DFT results

Compound  Symmetry  System  Functional  Remark  Result
orthorhombic intermetallic ScAu5Zn6  Immm  -  r²SCAN  -  field gradient Vzz (Sc) -3.37 ×10²¹ V/m²; field gradient's asymmetry (Sc) 0.60; quadrupole coupling size (Sc) 17.9 MHz; highest NQR line (Sc) 3.69 MHz
melt-quenched amorphous Ge40As13S31Te16  -  -  r²SCAN+rVV10  a learned potential made the glass; this method failed its lab check; its conductivities tend to be low  Allen-Feldman thermal conductivity (100 K) 0.162 W/(m K); Allen-Feldman thermal conductivity (150 K) 0.175 W/(m K); Allen-Feldman thermal conductivity (200 K) 0.180 W/(m K); Allen-Feldman thermal conductivity (250 K) 0.183 W/(m K); Allen-Feldman thermal conductivity (400 K) 0.187 W/(m K); Allen-Feldman thermal conductivity (500 K) 0.187 W/(m K)
tetragonal CsLaTe4 (cesium lanthanum telluride)  P4/nbm  -  r²SCAN+rVV10  -  shear modulus 15.5 GPa; Young's modulus 39.2 GPa; Poisson ratio 0.27; density 5.53 g/cm³; hydrostatic bulk modulus 27.1 GPa; universal anisotropy index 0.93
rhombohedral intermetallic Rb2Pd2Hg  R-3m  -  r²SCAN+rVV10  -  plasma frequency 4.11 eV; rms Fermi velocity 7.76 ×10⁵ m/s; resistivity times mean free path 24.0 ×10⁻¹⁶ Ω m²; lowest plasma frequency 2.69 eV; highest plasma frequency 4.66 eV; resistivity times mean free path along best axis 19.4 ×10⁻¹⁶ Ω m²
monoclinic GaBr2I  C2/m  at 6 GPa  r²SCAN+D3(BJ)  -  lattice constant a 11.52 Å; lattice constant b 6.913 Å; lattice constant c 6.734 Å; density 5.204 g/cm³; mean distance to the nearest neighbour 2.338 Å; shortest distance from Ga to its first shell of neighbours 2.250 Å
monoclinic ordered Cs0.4Li0.6I  C2/m  -  PBEsol  -  mean electronic relative permittivity 3.425; long-wavelength refractive index (mean over directions) 1.851
trigonal NaSrTbCl6 (sodium strontium terbium chloride)  P-31c  -  r²SCAN+rVV10 shifted to the HSE06 gap  4f levels left out  onset of direct absorption at 1 per μm 6.76 eV; calculated onset above band gap 0.19 eV; onset of direct absorption at 10 per μm 6.84 eV; direct absorption at 589 nm 0.00 per μm; efficiency of an ideal solar cell 0.5 μm thick by direct absorption 0.0 %
orthorhombic SnCdCu2Te2S2  Fmm2  (001) slab  RPBE  relaxed again to a volume 9% larger than its try's  adsorption energy of H by RPBE 0.46 eV
orthorhombic intermetallic Pa4OsRh3  Pmm2  -  r²SCAN  -  electrons per atom (filled shells, Rh 4d) 8.0; band centre from the Fermi level (filled shells, Rh 4d) -3.60 eV
monoclinic cobalt digermanide (CoGe2)  C2/m  -  PET-OMat-S (machine-learned potential)  -  shear modulus (Hill average) 56.21 GPa; Young's modulus (Hill average) 145.8 GPa; Poisson's ratio (Hill average) 0.297; longitudinal speed of sound in a polycrystal 5.038 km/s; transverse speed of sound in a polycrystal 2.709 km/s; elastic Debye temperature 367.1 K
Y3NiSe2  Immm  -  r²SCAN  -  net magnetic moment 0.00 μB per atom
wurtz-kesterite SnZnLi2Se4  -  -  r²SCAN  -  shear modulus 16 GPa; Young's modulus 42 GPa
rhombohedral AlZnPSe  R3m  holes  r²SCAN+SOC  -  highest power factor over relaxation time (300 K) 13 ×10¹⁰ W/(m K² s); highest power factor over relaxation time (600 K) 42 ×10¹⁰ W/(m K² s); highest power factor over relaxation time (900 K) 77 ×10¹⁰ W/(m K² s)
tetragonal tin monocarbide (SnC)  P42/mnm  -  HSE06  doubtful: the pseudopotential, basis or grid may have caused an error  calculated band gap 2.57 eV
tetragonal intermetallic TiMoNi  I4mm  -  r²SCAN  -  density of states within about 0.2 eV of the Fermi level 0.934 states/eV per atom; mean Fermi velocity 2.719 10⁵ m/s; Drude plasma energy (mean over directions) 4.106 eV; Drude plasma energy (in the basal plane) 4.121 eV; Drude plasma energy (along c) 4.074 eV; resistivity times mean free path, ρλ (mean over directions) 11.73 10⁻¹⁶ Ω m²
tetragonal PbK2P4O12  I-4  -  r²SCAN  -  elastic constant (C16) -4.1 GPa
CaCdNb2O7  Ima2  -  PBEsol  -  density 5.33 g/cm³; energy above competing phases 15 meV/atom
orthorhombic intermetallic Fe2Rh5Ga  Pbam  -  r²SCAN+SOC  -  spin magnetisation 1.03 T
CrNb3(PO4)6  R3  -  r²SCAN+U  -  energy above hull 0.0 meV/atom; density 3.14 g/cm³
monoclinic NpRb2Cl4F2  C2/m  -  r²SCAN+U  -  electrons per atom (filled shells, Cl 3p) 5.5; band centre from the valence band top (filled shells, Cl 3p) -1.66 eV; electrons per atom (filled shells, F 2p) 5.5; band centre from the valence band top (filled shells, F 2p) -3.64 eV
monoclinic intermetallic SrRhSn  C2/m  -  r²SCAN  -  states at Fermi level with spin-orbit coupling 0.41 per eV per atom
tetragonal La2Rh4InSb3 (lanthanum rhodium indium antimonide)  P-4m2  -  r²SCAN  -  resistivity times mean free path along worst axis 43.0 ×10⁻¹⁶ Ω m²; spin polarisation of current 7 %
paratellurite (tellurium(IV) oxide)  -  O-site F, in the growth that favours it most  r²SCAN with HSE06 band edges  -  formation energy with Fermi level at valence band top (charge +1) -1.72 eV; formation energy with Fermi level at valence band top (charge 0) 1.33 eV; formation energy with Fermi level at valence band top (charge -1) 3.94 eV
trigonal ZnBeS2 (zinc beryllium sulfide)  P3m1  at 300 K  r²SCAN  -  frequency below which heat is carried (50%) 65 cm-1; frequency below which heat is carried (90%) 197 cm-1